Computed values

| Compound | Space group | System | Method | Remark | Result |
|---|---|---|---|---|---|
| Sr3Ga3SbSi2O14 | P321 | holes | HSE06+SOC | The holes are so heavy that they may hop rather than move in bands, which the calculation assumes | (PF/τ)_max (300 K) 11 ×10¹⁰ W/(m K² s); (PF/τ)_max (600 K) 12 ×10¹⁰ W/(m K² s); (PF/τ)_max (900 K) 12 ×10¹⁰ W/(m K² s) |
| rhombohedral CsGeBr3 | R3m | holes | HSE06+SOC | - | (PF/τ)_max (300 K) 1.5 ×10¹⁰ W/(m K² s); (PF/τ)_max (600 K) 4.0 ×10¹⁰ W/(m K² s); (PF/τ)_max (900 K) 7.5 ×10¹⁰ W/(m K² s) |
| C4H8Li2O8 | P-1 | conduction electrons | r2SCAN+SOC | The electrons are so heavy that they may hop rather than move in bands, which the calculation assumes | (PF/τ)_max (300 K) 5.8 ×10¹⁰ W/(m K² s); (PF/τ)_max (600 K) 5.5 ×10¹⁰ W/(m K² s); (PF/τ)_max (900 K) 5.0 ×10¹⁰ W/(m K² s) |
| α-HgI2 | P42/nmc | conduction electrons | HSE06+SOC | - | (PF/τ)_max (300 K) 1.8 ×10¹⁰ W/(m K² s); (PF/τ)_max (600 K) 5.9 ×10¹⁰ W/(m K² s); (PF/τ)_max (900 K) 13 ×10¹⁰ W/(m K² s) |
| InAlSb2 | R3m | holes | r2SCAN+SOC | The undoped crystal's own electrons and holes change the coefficient by 10 μV/K or more up to 10¹⁸ per cm³ at 900 K, and the second set's often at heavier doping and lower temperature too. Those values hang on the gap, and on giving electrons and holes the same relaxation time. r2SCAN usually makes a gap too narrow. HSE06 gives these bands a gap of 0.91 eV | maximum PF/τ at 300 K with a Seebeck coefficient of at least 100 μV/K in magnitude 3.5 ×10¹⁰ W/(m K² s); maximum PF/τ at 600 K with a Seebeck coefficient of at least 100 μV/K in magnitude 15 ×10¹⁰ W/(m K² s) |
| ZnGa4As4S | R3m | holes | r2SCAN+SOC | The undoped crystal's own electrons and holes change the coefficient by 10 μV/K or more up to 10¹⁸ per cm³ at 900 K, and the second set's often at heavier doping and lower temperature too. Those values hang on the gap, and on giving electrons and holes the same relaxation time. r2SCAN usually makes a gap too narrow. HSE06 gives these bands a gap of 1.32 eV | (PF/τ)_max (300 K) 3.2 ×10¹⁰ W/(m K² s); (PF/τ)_max (900 K) 21 ×10¹⁰ W/(m K² s) |
| Ca2TiSnSi2O10 | P-1 | holes | r2SCAN+SOC | - | (PF/τ)_max (300 K) 15 ×10¹⁰ W/(m K² s); (PF/τ)_max (600 K) 19 ×10¹⁰ W/(m K² s); (PF/τ)_max (900 K) 20 ×10¹⁰ W/(m K² s) |
| YCuS2 | P212121 | electrons | r2SCAN+SOC | - | (PF/τ)_max (300 K) 8.3 ×10¹⁰ W/(m K² s) |
| cubic La2O3 | - | conduction electrons | HSE06+SOC | - | (PF/τ)_max (900 K) 11 ×10¹⁰ W/(m K² s) |
| cubic ZnIn2S4 | Fd-3m | holes | HSE06+SOC | - | (PF/τ)_max (300 K) 39 ×10¹⁰ W/(m K² s); (PF/τ)_max (600 K) 56 ×10¹⁰ W/(m K² s); (PF/τ)_max (900 K) 66 ×10¹⁰ W/(m K² s) |
| Cs2YbCl4 | I4/mmm | electrons | r2SCAN+SOC | The undoped crystal's own electrons and holes change the coefficient by 10 μV/K or more up to 10¹⁹ per cm³ at 600 K and up to 10²⁰ at 900 K, and the second set's often at heavier doping and lower temperature too. Those values hang on the gap, and on giving electrons and holes the same relaxation time. r2SCAN usually makes a gap too narrow | maximum PF/τ at 300 K with a Seebeck coefficient of at least 100 μV/K in magnitude 2.7 ×10¹⁰ W/(m K² s); maximum PF/τ at 600 K with a Seebeck coefficient of at least 100 μV/K in magnitude 9.5 ×10¹⁰ W/(m K² s) |
| zinc gallium aluminum selenide (ZnGaAlSe4) | I-4 | holes | HSE06+SOC | - | maximum PF/τ at 300 K with a Seebeck coefficient of at least 100 μV/K in magnitude 11 ×10¹⁰ W/(m K² s) |
| ZrGeTeSe3 | Cmc21 | holes | r2SCAN+SOC | The undoped crystal's own electrons and holes change the coefficient by 10 μV/K or more up to 10¹⁸ per cm³ at 600 K and up to 10¹⁹ at 900 K, and the second set's often at heavier doping and lower temperature too. Those values hang on the gap, and on giving electrons and holes the same relaxation time. r2SCAN usually makes a gap too narrow. HSE06 gives these bands a gap of 0.86 eV | (PF/τ)_max (300 K) 3.3 ×10¹⁰ W/(m K² s); (PF/τ)_max (600 K) 8.6 ×10¹⁰ W/(m K² s); (PF/τ)_max (900 K) 15 ×10¹⁰ W/(m K² s) |
| La6Al2SiS14 | P3 | holes | HSE06+SOC | - | (PF/τ)_max (300 K) 5.1 ×10¹⁰ W/(m K² s); (PF/τ)_max (600 K) 12 ×10¹⁰ W/(m K² s); (PF/τ)_max (900 K) 16 ×10¹⁰ W/(m K² s) |
| ordered In1.5Ga0.5F3 | Fmmm | holes | HSE06+SOC | - | (PF/τ)_max (300 K) 12 ×10¹⁰ W/(m K² s); (PF/τ)_max (600 K) 26 ×10¹⁰ W/(m K² s); (PF/τ)_max (900 K) 41 ×10¹⁰ W/(m K² s) |
| strontium niobium nitride (Sr2NbN3) | C2/c | holes | HSE06+SOC | - | (PF/τ)_max (300 K) 11 ×10¹⁰ W/(m K² s); (PF/τ)_max (600 K) 19 ×10¹⁰ W/(m K² s) |
| Zr3Pd4Bi4 intermetallic | I-42m | holes | HSE06+SOC | - | (PF/τ)_max (300 K) 13 ×10¹⁰ W/(m K² s); (PF/τ)_max (600 K) 33 ×10¹⁰ W/(m K² s); (PF/τ)_max (900 K) 44 ×10¹⁰ W/(m K² s) |
| orthorhombic AgInSe2 | - | holes | r2SCAN+SOC | The undoped crystal's own electrons and holes change the coefficient by 10 μV/K or more up to 10¹⁸ per cm³ at 600 K and up to 10¹⁹ at 900 K, and the second set's often at heavier doping and lower temperature too. Those values, of which some even have their sign reversed, hang on the gap, and on giving electrons and holes the same relaxation time. r2SCAN usually makes a gap too narrow. HSE06 gives these bands a gap of 0.99 eV | (PF/τ)_max (300 K) 5.4 ×10¹⁰ W/(m K² s); (PF/τ)_max (600 K) 17 ×10¹⁰ W/(m K² s); (PF/τ)_max (900 K) 27 ×10¹⁰ W/(m K² s) |
| sodium calcium tantalum oxide (Na3Ca2TaO6) | Fddd | conduction electrons | r2SCAN+SOC | - | maximum PF/τ at 300 K with a Seebeck coefficient of at least 100 μV/K in magnitude 8.3 ×10¹⁰ W/(m K² s) |
| C10H10LiNO3 | C2 | electrons | r2SCAN+SOC | - | (PF/τ)_max (300 K) 12 ×10¹⁰ W/(m K² s); (PF/τ)_max (600 K) 14 ×10¹⁰ W/(m K² s); (PF/τ)_max (900 K) 14 ×10¹⁰ W/(m K² s) |
| Cu3NbSe2S2 | Cmm2 | holes | HSE06+SOC | - | (PF/τ)_max (300 K) 13 ×10¹⁰ W/(m K² s); (PF/τ)_max (600 K) 36 ×10¹⁰ W/(m K² s); (PF/τ)_max (900 K) 53 ×10¹⁰ W/(m K² s) |
| InSbS4 | P2/m | holes | HSE06+SOC | - | (PF/τ)_max (300 K) 8.2 ×10¹⁰ W/(m K² s); (PF/τ)_max (600 K) 21 ×10¹⁰ W/(m K² s); (PF/τ)_max (900 K) 41 ×10¹⁰ W/(m K² s) |
| magnesium aluminum oxide (MgAl2O4) | Cmcm | conduction electrons | r2SCAN+SOC | - | (PF/τ)_max (300 K) 2.6 ×10¹⁰ W/(m K² s); (PF/τ)_max (600 K) 7.2 ×10¹⁰ W/(m K² s); (PF/τ)_max (900 K) 13 ×10¹⁰ W/(m K² s) |
| lithium platinum oxide (Li8PtO6) | R-3 | holes | HSE06+SOC | The holes are so heavy that they may hop rather than move in bands, which the calculation assumes | (PF/τ)_max (300 K) 14 ×10¹⁰ W/(m K² s); (PF/τ)_max (600 K) 12 ×10¹⁰ W/(m K² s); (PF/τ)_max (900 K) 9.3 ×10¹⁰ W/(m K² s) |